Simulation summary

1. EuMgPd [Pnma]: r2SCAN unit cell volume 280.9 Å³, number of formula units Z 4